Simulation summary

Calculations on triclinic O14 P4 Sr1 V2 (P-1) with r²SCAN+U shifted to the HSE06 gap yield an onset of direct absorption at 1 per μm of 3.30 eV, a calculated onset above band gap of 0.05 eV, an onset of direct absorption at 10 per μm of 5.40 eV, a direct absorption at 589 nm of 0.00 per μm and an efficiency of an ideal solar cell 0.5 μm thick by direct absorption of 1.7 %.
With r²SCAN+rVV10, we obtain for orthorhombic Ga1 K1 Sn1 Te3 (Cmcm) an interband ε2 (3 eV) of 11 and an interband ε2 (5 eV) of 9.0.
Calculations on the (11-1) face of monoclinic Ca2 Ir2 Si1 (C2/c) (Ca-terminated, with Si beneath) with r²SCAN yield an outer atoms move out from slab middle (Ca) of 0.00 Å.
With HSE, we obtain for orthorhombic Au1 Bi1 Na2 (Cmcm) a calculated band gap of 0.65 eV.
With HSE, we obtain for orthorhombic ordered Si0.5Sn0.5 (Pmma) (+2.4% equibiaxial strain in (001)) a volume of 27.6 Å³ per atom.
With DFT-LDA, we obtain for Nb2BiS6 (C2/m) (-1.5% biaxial strain in the (001) plane) a density of states within about 0.2 eV of the Fermi level of 0.211 states/eV per atom.
With r²SCAN+rVV10, we obtain for monoclinic C10H18P2Pb (C2/c) an electron mass (along b) of 0.34 m_e, an electron mass (along c) of 0.70 m_e and an electron mass (normal to the bc plane) of 7.3 m_e.
With r²SCAN+rVV10, we obtain for monoclinic Ga1 In1 S2 Se3 (Cc) a calculated band gap of 1.68 eV.
Calculations on an iridium atom occupying an aluminum lattice site (site 3 of 3) in hexagonal Al5 W1 (P6322) (1 in every 30 substituted) with r²SCAN yield a substitution energy of -0.83 eV.
Calculations on the (132) face of orthorhombic Hg1 S3 Zn2 (Fdd2) (Hg1 S3 Zn2-terminated, with Hg1 S3 Zn2 beneath, from the bulk band edges) with HSE yield a surface ionization energy of 6.53 eV.
Calculations on tetragonal Cu1 Pt5 Si1 (P4/mmm) with r²SCAN yield a formation energy of -0.37 eV per atom.
With r²SCAN, we obtain for rhombohedral Mg1 Ni4 Ti3 (R-3m) a shear modulus of 58.0 GPa, a Young's modulus of 153 GPa, a Poisson ratio of 0.32, a density of 6.20 g/cm³, a hydrostatic bulk modulus of 143 GPa and a universal anisotropy index of 0.04.
Calculations on monoclinic Cd1 Mg1 Se1 Te1 (Cc) with r²SCAN+rVV10 and r²SCAN (remark: signs depend on the cell's orientation) yield a piezoelectric strain coefficient (d31) of 3.8 pC/N, a piezoelectric strain coefficient (d32) of -4.0 pC/N, a piezoelectric strain coefficient (d33) of 0.2 pC/N and a piezoelectric strain coefficient (d35) of 0.3 pC/N.
With r²SCAN+rVV10, we obtain for monoclinic C11H14N2O (C2/c) an electron density of states mass of 3.0 m_e, an effective density of conduction states at 300 K of 1.3e+20 per cm³, a distance to the next conduction band of 0.50 eV, a hole mass of 14 m_e, a hole density of states mass of 15 m_e and an effective density of valence states at 300 K of 1.5e+21 per cm³.
With HSE, we obtain for TiTa2V3C3 (P3m1) a calculated band gap of 0.00 eV.
Calculations on orthorhombic Ba1 Ga1 In3 (Cmcm) with r²SCAN yield a permittivity at 633 nm (ε1) of 0.20 and a permittivity at 633 nm (ε2) of 26.
Calculations on monoclinic Ba2 In1 Pd2 (C2/c) with r²SCAN yield an elastic constant (C46) of 3.9 GPa.
Calculations on tetragonal Pd1 Pt9 V2 (P4/mmm) with r²SCAN with spin–orbit coupling yield a magnetic anisotropy constant of 3.26 MJ/m³ and a magnetic anisotropy energy of 1.8 meV per magnetic atom.
Calculations on hexagonal lithium decahydro-closo-decaborate (P6422) (absolute temperature 300 K) with r²SCAN yield an isochoric heat capacity of 1.72 MJ/(m³ K).
With HSE, we obtain for trigonal Au2 Sr1 Zn2 Zr1 (P-3m1) a lowest optical phonon at the zone centre (negative if imaginary) of 58.78 cm⁻¹.
Calculations on rhombohedral Na2 O8 Se2 Sn1 (R-3m) with r²SCAN yield an electronic permittivity by r2SCAN of 3.34.
Calculations on tetragonal sodium beryllium phosphate (I-4) with r²SCAN yield a hole mass (in the ab plane) of 12 m_e and a hole mass (along c) of 13 m_e.
Calculations on monoclinic C5H8S2 (P21/c) with r²SCAN+rVV10 yield a mean Bader charge (C) of -0.05 e, a mean Bader charge (H) of 0.05 e and a mean Bader charge (S) of -0.06 e.
With MS2, we obtain for hexagonal Ag1 Cu1 (P63/mmc) (keeping the SnCu lattice) a density of states within about 0.2 eV of the Fermi level of 0.293 states/eV per atom and a mean Fermi velocity of 7.796 10⁵ m/s.
Calculations on monoclinic C4H10Hg2O6P2 (P21/c) with r²SCAN+rVV10 yield an elastic constant (C46) of 6.1 GPa.
With HSE, we obtain for orthorhombic perovskite CaCoO3 a hole mass in the heaviest direction of 13 m_e, a hole density of states mass of 2.5 m_e and an effective density of valence states at 300 K of 9.7e+19 per cm³.
With r²SCAN, we obtain for monoclinic Ag1 Lu1 Te4 V2 (P21/m) a density of 7.09 g/cm³, an energy above competing phases of 42 meV/atom and a cohesive energy of 3.99 eV/atom.
With HSE06 with spin–orbit coupling, we obtain for orthorhombic As4 Cd2 Ge1 (Pnma) a undoped conductivity over relaxation time (a, 600 K) of 0.0034 ×10¹⁸ per Ω m s, a undoped conductivity over relaxation time (a, 900 K) of 0.062 ×10¹⁸ per Ω m s, a undoped conductivity over relaxation time (b, 600 K) of 0.0064 ×10¹⁸ per Ω m s, a undoped conductivity over relaxation time (b, 900 K) of 0.11 ×10¹⁸ per Ω m s, a undoped conductivity over relaxation time (c, 600 K) of 0.0087 ×10¹⁸ per Ω m s and a undoped conductivity over relaxation time (c, 900 K) of 0.13 ×10¹⁸ per Ω m s.
Calculations on orthorhombic Ga1 Ir2 Y2 (Immm) with r²SCAN yield an elastic constant (C11) of 212 GPa, an elastic constant (C12) of 111 GPa, an elastic constant (C13) of 104 GPa, an elastic constant (C22) of 243 GPa, an elastic constant (C23) of 66.8 GPa and an elastic constant (C33) of 189 GPa.
With r²SCAN, we obtain for fluorite-type PtGa2 (Fm-3m) a bulk modulus of 135 GPa.
Calculations on ZnSb2 (Pna21) with r²SCAN yield a density of 5.49 g/cm³, an energy above competing phases of 10 meV/atom and a cohesive energy of 2.27 eV/atom.
With r²SCAN, we obtain for hexagonal Ga3 Hf3 Nb2 (P63/mcm) a density of 10.53 g/cm³, an energy above competing phases of -59 meV/atom, a cohesive energy of 5.62 eV/atom and a states at Fermi level of 0.36 per eV per atom.